First-principles data

| crystal | space group | theory | volume of the unit cell (Z = 8) [Å³] |
|---|---|---|---|
| spinel CdAl2O4 | Fd-3m | r2SCAN meta-GGA | 587.4 |